Simulation summary

Formula & Symmetry & Functional & Energy of formation [eV/atom] \\
\hline
ZrSnSe4 & #12 & rVV10 & -0.76 \\